Hf3VSe7Te in P3m1, #156 by rev-vdW-DF2 (remark: another spin order may be lower) → total spin moment 1.12 μB/formula unit
Sc6Ag2CO in Fm-3m, #225 by DFT (r2SCAN) → total spin moment 2.38 μB/formula unit
Cu2PtSi in C2/c by DFT (r2SCAN) → total spin moment 0.00 μB/formula unit
Ga2SiTe in P-4m2, #115 by DFT (r2SCAN) → total spin moment 0.00 μB/formula unit
SrCa2MnCl8 in P2/m, #10 by r2SCAN+U+rVV10 → total spin moment 5.00 μB/formula unit
Ba8Bi8HCl39 in P2, #3 by HSEsol → total spin moment 0.00 μB/formula unit
La3Cu4Si4 in Immm by DFT (r2SCAN) → total spin moment 0.00 μB/formula unit
fluorite-type platinum dialuminide by DFT (r2SCAN) → total spin moment 0.00 μB/formula unit
Ca3MgSe4 in Pm-3m, #221 by r2SCANh → total spin moment 0.00 μB/formula unit
Co4Pt3Cu5 in Pmm2 by DFT (r2SCAN) (remark: another spin order may be lower) → total spin moment 8.54 μB/formula unit
ErPdAsP in P4/nmm by hybrid DFT (HSE06) (remark: another spin order may be lower) → total spin moment 2.28 μB/formula unit
K2BiRuO6 in Fm-3m, #225 by DFT-PBEsol (remark: another spin order may be lower) → total spin moment 1.00 μB/formula unit
LaIr3Ge2 in Imma, #74 by DFT (r2SCAN) → total spin moment 0.00 μB/formula unit
CeIn3 in Pm-3m, #221 by BLYP (remark: in its own antiferromagnetic order) → total spin moment 0.00 μB/formula unit
NbNi2Fe in P4/mmm, #123 by WC → total spin moment 2.04 μB/formula unit
ScPt3B in P4mm, #99 by DFT (r2SCAN) → total spin moment 0.00 μB/formula unit
In2MnZr2Se6 in C2/m, #12 by HLE16 (remark: other calculations of this phase find no net moment) → total spin moment 5.00 μB/formula unit
Ni13Ga9 in C2/m, #12 by DFT (r2SCAN) → total spin moment 0.00 μB/formula unit
AlCrGeSe5 in P2/c, #13 by r2SCAN+rVV10 (remark: the magnetic order is undecided) → total spin moment 0.00 μB/formula unit
Mg3WN4 in Pmn21, #31 by hybrid DFT (HSE06) → total spin moment 0.00 μB/formula unit
Co10GeB3 in Fm-3m, #225 by DFT (r2SCAN) → total spin moment 11.8 μB/formula unit
BiCoSnO5 in C2/c, #15 by r2SCAN+U → total spin moment 0.00 μB/formula unit
Ag3CrO3 in P42/mnm, #136 by PBE+U (remark: another spin order may be lower) → total spin moment 2.8 μB/formula unit
W19MoSi4 in P4/mmm, #123 by DFT (r2SCAN) → total spin moment 0.00 μB/formula unit
Sr2Ru3O10 in P-1, #2 by DFT (r2SCAN) → total spin moment 0.00 μB/formula unit
NaLiS in P4/nmm, #129 by DFT (r2SCAN) → total spin moment 0.00 μB/formula unit
Rb2V2BrCl5 in Amm2, #38 by DFT-PBEsol (remark: not the ground state; doubtful) → total spin moment 4.5 μB/formula unit
4H-zinc sulfide by DFT (r2SCAN) → total spin moment 0.00 μB/formula unit
Co11Ga in P-3m1 by DFT (r2SCAN) → total spin moment 19.05 μB/formula unit
TlTaSe3 in P63mc, #186 by r2SCAN+rVV10 → total spin moment 0.00 μB/formula unit
α-titanium tribromide by vdW-DF2 (remark: other calculations of this phase find no net moment) → total spin moment 1.0 μB/formula unit
ScV2O4 in I41/amd, #141 by DFT (r2SCAN) → total spin moment 0.00 μB/formula unit